First-principles data

| Crystal | Space group | System | Method | Remark | Result |
|---|---|---|---|---|---|
| rock-salt RaSe | Fm-3m | - | r2SCAN meta-GGA | - | TDDFT absorption depth at 30.4 nm 97.2 nm; TDDFT absorption depth at 58.4 nm 9.4 nm; TD-DFT reflectivity R at λ = 30.4 nm 0.18 %; TD-DFT reflectivity R at λ = 58.4 nm 10.8 % |
| In₂Al₂N₃P | Pmm2, orthorhombic | - | DFT-LDA | doubtful: it includes the strain energy of another functional's geometry | heat of formation -0.63 eV atom⁻¹ |
| Cu2Ga2Se3S | C2 | at 1 GPa | DFT (PBEsol) | - | lowest ω_opt(Γ) (< 0 if imaginary) 63.66 cm-1 |
| Ba2ZnHfS5 | Cmc21 | - | r2SCAN+rVV10 and r2SCAN | - | frequency of the most intense IR-active phonon 150 cm-1; infrared intensity IIR of the strongest IR-active phonon 1054 km/mol; total IR intensity 3869 km/mol; max. polar LO freq. 352 cm-1 |